First-principles data

- Ca2YBiO6 in R3: DFT-r2SCAN dNN(Bi–O) 2.10 Å, dNN(Y–O) 2.20 Å, dNN(Ca–O) 2.32 Å
- NbVW₂ in F4̄3m: DFT-r2SCAN dNN(Nb–V) 2.73 Å, dNN(Nb–W) 2.73 Å, dNN(V–W) 2.73 Å